DFT results

r2SCAN predicts that Sc6Co2As (Immm, orthorhombic) has a conventional cell volume (Z = 4) of 694.8 Å³.
r2SCAN gives YZrRe4 (P63mc, hexagonal) a conventional cell volume (Z = 2) of 215.4 Å³.
MACE-MPA-0 (machine-learned potential) gives RuPd4IrSi3 (Amm2, orthorhombic) a conventional cell volume (Z = 2) of 255.6 Å³ and a volume per atom of 14.20 Å³.
r2SCAN predicts that InAl2As3 (I-4m2, tetragonal) has a conventional cell volume of 295.0 Å³ and a number of atoms in the cell of 12.
rev-vdW-DF2 predicts that PtMo2Te3Se3 (R3, rhombohedral) has a conventional cell volume (hexagonal axes) of 631.3 Å³ and a number of atoms in the cell of 27.
BLYP gives rock-salt SrSe (Fm-3m) a conventional cell volume (8 atoms) of 261.1 Å³.
PBEsol predicts that CoAl (P213) has a conventional cell volume of 93.80 Å³ and a number of formula units Z of 4.
r2SCAN+U predicts that FeCrO3 (Pna21, orthorhombic) has a conventional cell volume (Z = 8) of 416.8 Å³.
r2SCAN+rVV10 gives KNa2AuS2 (Pnnm, orthorhombic) a conventional cell volume (Z = 2) of 281.6 Å³ and a volume per atom of 23.47 Å³.
LDA predicts that LiAgO (F-43m, cubic) has a conventional cell volume (12 atoms) of 142.9 Å³.
r2SCAN+D3(BJ)-ATM gives CrB-type ScSi a conventional cell volume of 142.8 Å³, a number of atoms in the cell of 8 and a volume per atom of 17.85 Å³.
PBEsol predicts that AgCuO2 (Pmmm, orthorhombic) has a conventional cell volume of 50.15 Å³ and a number of formula units Z of 1.
r2SCAN predicts that LaIrSn (Pnma, orthorhombic) has a conventional cell volume (Z = 4) of 279.1 Å³ and a volume per atom of 23.26 Å³.
r2SCAN gives La3Pd8Ag (R3m, rhombohedral) a conventional cell volume (hexagonal axes) of 694.8 Å³, a number of formula units Z of 3 and a volume per atom of 19.30 Å³.
r2SCAN+rVV10 gives BaIn2Te4 (Cccm) a conventional cell volume (28 atoms) of 1057 Å³.
LDA gives MgSe (P42/mnm) a conventional cell volume of 211.2 Å³ and a number of formula units Z of 4.
HSE06 gives Ca6Mg2CN (P4/mmm, tetragonal) a conventional cell volume of 264.2 Å³, a number of atoms in the cell of 10 and a volume per atom of 26.42 Å³.
r2SCAN predicts that BaZr2O5 (Cmcm, orthorhombic) has a conventional cell volume (Z = 4) of 488.0 Å³.
PBEsol gives Mg2Hg4TeSSe4 (C2/m, monoclinic) a conventional cell volume of 541.8 Å³ and a number of formula units Z of 2.
HSE06+D3 gives C16H8F4I2N2O2 (P-1, triclinic) a conventional cell volume of 440.0 Å³ and a number of atoms in the cell of 34.
optB88-vdW predicts that CaLaAu2 (Fm-3m, cubic) has a conventional cell volume of 403.7 Å³, a number of atoms in the cell of 16 and a volume per atom of 25.23 Å³.
r2SCAN+U gives Ce2Cl4F (Ama2, orthorhombic) a conventional cell volume (Z = 8) of 1547 Å³.
PBEsol predicts that MoCu2Al (P63/mmc) has a conventional cell volume (Z = 2) of 108.1 Å³.
r2SCAN+D3(BJ) gives HfZrSnSe6 (R3, rhombohedral) a conventional cell volume (hexagonal axes, Z = 3) of 702.0 Å³.